With PET-OMat-S (machine-learned potential), we obtain for PbSiCSn [P3m1] a cell volume of 90.15 Å³ and a number of atoms in the cell of 4.

With DFT-r2SCAN, we obtain for rhombohedral BeHg2ZnTe4 [R3m] a cell volume (hexagonal axes) of 730.0 Å³ and a number of formula units Z of 3.

Calculations on tetragonal ordered PbSe0.5Te0.5 [P4/nmm] with DFT-PBEsol yield a cell volume (8 atoms) of 247.9 Å³ and a volume per atom of 30.99 Å³.

With r²SCAN+D4, we obtain for orthorhombic YCuS2 [Pnma] a cell volume of 327.8 Å³ and a number of formula units Z of 4.

Calculations on monoclinic Ga4SiO8 [C2/m] with DFT-HSE06 yield a cell volume of 272.0 Å³ and a number of formula units Z of 2.

With r²SCAN+U, we obtain for tetragonal Rb4U3PuO12 [I4/mmm] a cell volume (Z = 2) of 652.8 Å³ and a volume per atom of 16.32 Å³.

With r²SCAN+rVV10, we obtain for orthorhombic NbCrP3 [Pmc21] a cell volume (Z = 2) of 147.7 Å³ and a volume per atom of 14.77 Å³.

Calculations on ScZrTi2Sb2 [I4mm] with DFT-r2SCAN yield a cell volume of 248.6 Å³ and a number of formula units Z of 2.

With DFT-PBEsol, we obtain for orthorhombic Ti2FeCo2 [Immm] a cell volume (Z = 2) of 127.4 Å³.

With r²SCAN+rVV10, we obtain for cubic PtBiSb [P213] a cell volume of 288.5 Å³, a number of atoms in the cell of 12 and a volume per atom of 24.04 Å³.

With rev-vdW-DF2, we obtain for trigonal TiSnS2Se2 [P3m1] a cell volume of 136.0 Å³ and a number of formula units Z of 1.

Calculations on GaAl4N5 [Pmmm] with DFT-r2SCAN yield a cell volume (10 atoms) of 107.9 Å³.

With r²SCANh, we obtain for triclinic Mg15CdGa8P8N32 [P1] a cell volume of 703.4 Å³, a number of formula units Z of 1 and a volume per atom of 10.99 Å³.

Calculations on TiPt6Al [P4/mmm] with DFT-r2SCAN yield a cell volume (8 atoms) of 119.0 Å³.

Calculations on tetragonal zirconium dioxide with MS1 yield a cell volume of 68.72 Å³ and a number of formula units Z of 2.

With revPBE, we obtain for cubic SrCaSn2O6 [Fm-3m] a cell volume (40 atoms) of 553.6 Å³ and a volume per atom of 13.84 Å³.

With DFT-r2SCAN, we obtain for MgZnTe2 [R-3m] a cell volume (hexagonal axes) of 299.9 Å³ and a number of atoms in the cell of 12.

Calculations on Cs2Rb2KCuP2 [R-3m] with DFT-PBEsol yield a cell volume (hexagonal axes, Z = 3) of 784.0 Å³.

Calculations on monoclinic Ag40ZrSi7O32 [Cm] with r²SCANh yield a cell volume (160 atoms) of 2282 Å³ and a volume per atom of 14.26 Å³.

Calculations on trigonal VMo3Se7Te [P3m1] with r²SCAN+D3(BJ) yield a cell volume of 252.1 Å³ and a number of atoms in the cell of 12.

Calculations on rhombohedral Y2InAlS6 [R3] with MACE-MPA-0+D3(BJ) (machine-learned potential) yield a cell volume (hexagonal axes) of 653.8 Å³, a number of formula units Z of 3 and a volume per atom of 21.79 Å³.

Calculations on trigonal TiNb2Si2C5 [P3m1] with SevenNet-0 (machine-learned potential) yield a cell volume of 124.4 Å³ and a number of formula units Z of 1.

With PET-OMat-S+D3(BJ) (machine-learned potential), we obtain for rhombohedral PbSi7C8 [R3m] a cell volume (hexagonal axes) of 533.3 Å³ and a number of atoms in the cell of 48.

With r²SCAN+rVV10, we obtain for orthorhombic Na3Au [Cmcm] a cell volume (Z = 4) of 427.2 Å³.

Calculations on monoclinic PdPtF5 [C2/c] with DFT-r2SCAN yield a cell volume (28 atoms) of 444.4 Å³ and a volume per atom of 15.87 Å³.

With SG4, we obtain for rhombohedral CaYPTe [R3m] a cell volume (hexagonal axes, 12 atoms) of 315.0 Å³.

Calculations on monoclinic ZrSeS [Cm] with HSE06+D3(BJ) yield a cell volume (Z = 8) of 552.0 Å³.

Calculations on orthorhombic K3CuSn2Si2 [Pmmn] with DFT-HSE06 yield a cell volume (Z = 2) of 508.5 Å³.

Calculations on tetragonal Ta3Ni2 [I4/mmm] with PET-OMat-S (machine-learned potential) yield a cell volume of 152.9 Å³ and a number of atoms in the cell of 10.

With PBEsol+D3(BJ), we obtain for monoclinic NaLiZnSnSe4 [Pc] a cell volume (Z = 2) of 410.4 Å³.

Calculations on tetragonal LiSrP [P4/nmm] with DFT (LDA) yield a cell volume of 123.7 Å³, a number of atoms in the cell of 6 and a volume per atom of 20.61 Å³.

With DFT (LDA), we obtain for K2NiF4 [I4/mmm] a cell volume (Z = 2) of 193.4 Å³ and a volume per atom of 13.81 Å³.